Simulation summary

r2SCAN+rVV10 run on LiAuTe (F-43m) finished: formation energy = -0.48 eV/atom
r2SCAN+rVV10 run on Th(CN2)2 (I4/mcm) finished: formation energy = -0.79 eV/atom
r2SCAN meta-GGA run on TaSbO4F2 (Ima2) finished: formation energy = -2.46 eV/atom
rev-vdW-DF2 run on NaDyS2 (R-3m) finished: formation energy = -1.95 eV/atom
r2SCAN+SOC run on AlNbC (R3m) (remark: doubtful: it includes the strain energy of another functional's geometry) finished: formation energy = -0.34 eV/atom
r2SCAN meta-GGA run on LiMn2HS2 (I-4m2) finished: formation energy = -0.85 eV/atom
rSCAN run on PtCuAl4 (I422) (remark: doubtful: it includes the strain energy of another functional's geometry) finished: formation energy = -0.45 eV/atom
r2SCAN meta-GGA run on Ca2GaNbO6 (R3) finished: formation energy = -2.95 eV/atom
r2SCAN meta-GGA run on NaLi2Cl3 (Pnnm) finished: formation energy = -2.04 eV/atom
r2SCAN meta-GGA run on LiNiZnGe (F-43m) finished: formation energy = -0.29 eV/atom
r2SCAN meta-GGA run on CsTaS3 (Cmc21) finished: formation energy = -1.37 eV/atom
r2SCAN meta-GGA run on LiSnMoF6 (Cm) finished: formation energy = -2.61 eV/atom
DFT (PBE) run on AgO (P4/mmm) finished: formation energy = 0.18 eV/atom; vs lab value: Ag2O2 (P21/c): formation enthalpy -24.28 kJ/mol
DFT (PBE) run on NpPd2Ge2 (I4/mmm) finished: formation energy = -0.46 eV/atom
r2SCAN+rVV10 run on ordered CuGaTe1.5S0.5 (Cm) finished: formation energy = -0.36 eV/atom
DFT (PBE) run on HfRuPdSi2 (I-4m2) finished: formation energy = -0.68 eV/atom